Simulation summary

orthorhombic calcium zinc germanide (Ca6Zn5Ge) [Cmmm]
functional: r²SCAN
spectral width of the indefinite-permittivity range: 0.00 eV
average interband ε₂ between 800 and 2500 nm: 28

tetragonal platinum aluminum silicide (Pt5AlSi) [P4/mmm]
functional: r²SCAN
spectral width of the indefinite-permittivity range: 0.00 eV
average interband ε₂ between 800 and 2500 nm: 27

LiY2Te3 [Immm]
functional: r²SCAN+rVV10
spectral width of the indefinite-permittivity range: 0.00 eV
average interband ε₂ between 800 and 2500 nm: 1.5

AgGa [Pnma]
functional: r²SCAN
spectral width of the indefinite-permittivity range: 0.00 eV
average interband ε₂ between 800 and 2500 nm: 49

tetragonal Sr-Mg-Zn compound SrMgZn3 [P4_2/mmc]
functional: r²SCAN
spectral width of the indefinite-permittivity range: 0.00 eV
average interband ε₂ between 800 and 2500 nm: 24

LaPdGe [P-6m2]
functional: r²SCAN
spectral width of the indefinite-permittivity range: 0.00 eV
average interband ε₂ between 800 and 2500 nm: 28

orthorhombic zinc scandium sulfide (ZnSc6S4) [Cmcm]
functional: r²SCAN
spectral width of the indefinite-permittivity range: 0.00 eV
average interband ε₂ between 800 and 2500 nm: 32

Ca2MgAg4Ga3 [P-4m2]
functional: r²SCAN
spectral width of the indefinite-permittivity range: 0.00 eV
average interband ε₂ between 800 and 2500 nm: 30